Calculated properties

Formula, Space group, System, Functional, Remark, Result
Lu2WO6, P2_12_12_1, Nb dopant on a W site (Nb_{W}), HSE06, -, (0/1-) charge transition level above the VBM 1.17 eV; (0/1-) charge transition level below the CBM 3.80 eV
palladous nitrate, P2_1/c, "O-site vacancy (V_{O}), at (0.33, 0.19, 0.96) on a 4e lattice site", HSE06, -, (0/1-) charge transition level above the VBM 3.30 eV; (0/1-) charge transition level below the CBM 0.24 eV
Zn2Si2AsP3, C2, As vacancy, r2SCAN with HSE06 band edges, -, (1+/0) charge transition level above the VBM 0.72 eV; (1+/0) charge transition level below the CBM 1.18 eV; (0/1-) charge transition level above the VBM 1.27 eV; (0/1-) charge transition level below the CBM 0.63 eV
Cd2ZnO3, Imm2, Li dopant on a Cd site (Li_{Cd}), r2SCAN with HSE06 band edges, further charges may be stable, (0/1-) charge transition level above the VBM 0.20 eV; (0/1-) charge transition level below the CBM 1.06 eV
2H-copper indium oxide, -, In-site vacancy (V_{In}), r2SCAN with HSE06 band edges, further charges may be stable, (2-/3-) charge transition level above the VBM 1.51 eV; (2-/3-) charge transition level below the CBM 0.17 eV
K4ZnAs2, R-3m, Li dopant on a Zn site (Li_{Zn}), HSE06, further charges may be stable, (0/1-) charge transition level above the VBM 0.68 eV; (0/1-) charge transition level below the CBM 0.75 eV
cubic Y2O3, Ia-3, F on O's site next to Si on Y's site, HSE06, -, (3+/2+) charge transition level above the VBM 0.47 eV; (3+/2+) charge transition level below the CBM 5.19 eV; (2+/0) charge transition level above the VBM 4.29 eV; (2+/0) charge transition level below the CBM 1.37 eV; (0/1-) charge transition level above the VBM 5.03 eV; (0/1-) charge transition level below the CBM 0.63 eV
Al4GeO8, C2/m, Ge interstitial (Ge_{i}), r2SCAN with HSE06 band edges, further charges may be stable, (4+/2+) charge transition level above the VBM 1.53 eV; (4+/2+) charge transition level below the CBM 4.42 eV; (2+/0) charge transition level above the VBM 3.94 eV; (2+/0) charge transition level below the CBM 2.00 eV
beta-gallium sesquioxide, -, F dopant on an O site neighboring a N dopant on an O site (F_{O}–N_{O}), r²SCAN, F_O–N_O(+4) may not be converged, (4+/2+) charge transition level above the VBM -0.29 eV
brannerite-type cadmium metavanadate, -, H at an interstitial site (H_{i}), r2SCAN with HSE06 band edges, -, (1+/0) charge transition level above the VBM 2.44 eV; (1+/0) charge transition level below the CBM 1.25 eV
MgHgSe2, P3m1, "N on Se's site, site 1b at 1/3 2/3 0.11", r2SCAN+rVV10 with HSE06 band edges, -, (3+/1-) charge transition level above the VBM 0.19 eV; (3+/1-) charge transition level below the CBM 0.95 eV
α-aluminum(III) oxide, R-3c, C dopant on an Al site neighboring a Si dopant on an Al site (C_{Al}–Si_{Al}), HSE06, C_Al–Si_Al(-2) has rearranged away from the named sites; the host may rearrange around C_Al–Si_Al(-2), (1-/2-) charge transition level above the VBM 5.72 eV; (1-/2-) charge transition level below the CBM 2.38 eV
ordered Ga0.75Al0.25N, P-43m, N interstitial (N_{i}), HSE06, -, (2+/1+) charge transition level above the VBM 0.40 eV; (2+/1+) charge transition level below the CBM 3.23 eV; (1+/0) charge transition level above the VBM 2.32 eV; (1+/0) charge transition level below the CBM 1.31 eV; (0/1-) charge transition level above the VBM 2.68 eV; (0/1-) charge transition level below the CBM 0.95 eV
Mg2Al2Se5, P-3m1, Se interstitial (Se_{i}), r2SCAN+rVV10 with HSE06 band edges, -, (2+/1+) charge transition level above the VBM 0.27 eV; (2+/1+) charge transition level below the CBM 1.86 eV; (1+/0) charge transition level above the VBM 0.82 eV; (1+/0) charge transition level below the CBM 1.31 eV; (1-/2-) charge transition level above the VBM 1.40 eV; (1-/2-) charge transition level below the CBM 0.73 eV
dolomite-type barium titanium borate, -, Nb dopant on a Ti site (Nb_{Ti}), r2SCAN with HSE06 band edges, "further charges may be stable; The perfect crystal gains by a distortion that a defect or a carrier set off in another calculation, so it is probably unstable at 0 K, and these numbers are for the undistorted form", (1+/0) charge transition level above the VBM 3.26 eV
CdZn2Te3, Cc, "Te on the Zn site (Te_{Zn}), site at 0.0 0.42 0.0, multiplicity 4, Wyckoff letter a", HSE06, -, (1-/2-) charge transition level above the VBM 1.58 eV; (1-/2-) charge transition level below the CBM 0.43 eV